Q: What does r2SCAN meta-GGA give for NaCl-type ScS (temperature: 300 K)?
A: The median free path (heat carriers) is 320 nm, the median speed (heat carriers) is 4.1 km/s and the median lifetime (heat carriers) is 75 ps.

Task: estimate the r2SCAN meta-GGA result for Cr$_5$NiS$_8$ [P2/m, monoclinic] (temperature: 300 K).
Answer: median free path (heat carriers) 25 nm, median speed (heat carriers) 3.3 km/s and median lifetime (heat carriers) 7.0 ps